Simulation summary

* Ni2Mn3Sb(PO4)6 (P1): r2SCAN+U elastic tensor component C11 209 GPa, elastic tensor component C12 92.0 GPa, elastic tensor component C13 105 GPa, elastic tensor component C22 207 GPa, elastic tensor component C23 115 GPa, elastic tensor component C33 200 GPa
* YBrCl2 (C2/m): r2SCAN+rVV10 electron effective mass along the b axis 0.86 mₑ, electron m* at 2° relative to [101] 0.90 mₑ, electron m* at 6° relative to [10−1] 3.0 mₑ
* dhcp Y: r²SCAN DOS(EF) 1.33 per eV per atom
* Ca4Cu2Zn3 (C2/m): r²SCAN imaginary part of the dielectric constant due to interband transitions at 0.5 eV 96, imaginary part of the dielectric constant due to interband transitions at 0.75 eV 65, imaginary part of the dielectric constant due to interband transitions at 1 eV 37, imaginary part of the dielectric constant due to interband transitions at 1.25 eV 24, imaginary part of the dielectric constant due to interband transitions at 1.5 eV 16, imaginary part of the dielectric constant due to interband transitions at 2 eV 7.5